| Crystal | Symmetry | Case | Theory | Result |
|---|---|---|---|---|
| cubic Sc4PSe3 | Pm-3m | biaxially strained by +2% in the (111) plane | GGA-PBEsol | lowest Γ-point phonon frequency excluding acoustic modes (imaginary reported as negative) 72.23 1/cm |
| hexagonal Hf4InB2P | P-6m2 | - | GGA-PBEsol | lowest Γ-point phonon frequency excluding acoustic modes (imaginary reported as negative) 58.21 1/cm; basal-plane resistivity due to electron-phonon scattering at 300 K 33.06 μΩ cm; phonon contribution to the c-axis resistivity at 300 K 456.1 μΩ cm; electron-phonon mass enhancement parameter λ 0.585; electron mean free path λ (300 K) 3.562 nm |
| triclinic Cd2NiC10N4O8H14Cl4 | P-1 | - | GGA-PBEsol | lowest Γ-point phonon frequency excluding acoustic modes (imaginary reported as negative) 47.28 1/cm |
| monoclinic SiCl4 | C2/c | pressurized to 3 GPa | rev-vdW-DF2 | lowest Γ-point phonon frequency excluding acoustic modes (imaginary reported as negative) 68.18 1/cm |